DFT results

Q: What does DFT-PBEsol give for D022 Ni3Cr (remark: not the ground state)?
A: The magnetic moment is 1.17 μB per formula unit.

Q: What does DFT-HSE06 give for GaAlTeO6 [P42nm]?
A: The magnetic moment is 0.00 μB per formula unit.

Q: What does r2SCAN+rVV10 give for K3Y3NpS8 [R-3m]?
A: The magnetic moment is 0.00 μB per formula unit.

Task: estimate the DFT-PBEsol result for manganese aluminum boride MAB phase [Cmmm] (remark: other calculations of this phase find no net moment).
Answer: magnetic moment 0.78 μB per formula unit

Q: What does HSEsol give for wolframite-type gallium tantalate?
A: The magnetic moment is 0.00 μB per formula unit.

Q: What does DFT-HSE06 give for ErMg2La [Fm-3m] (remark: another spin order may be lower)?
A: The magnetic moment is 3.21 μB per formula unit.

Q: What does DFT-PBEsol give for AmAs [Fm-3m] (remark: another spin order may be lower)?
A: The magnetic moment is 6.00 μB per formula unit.

Q: What does DFT-r2SCAN give for AlGe2N3 [P-6m2]?
A: The magnetic moment is 0.00 μB per formula unit.